formula	space group	case	functional	remark	surface energy [J/m²]
ScHfIrCo (110)	#216	9.0-Å-thick slab	LDA	doubtful: it includes the strain energy of another functional's geometry	2.2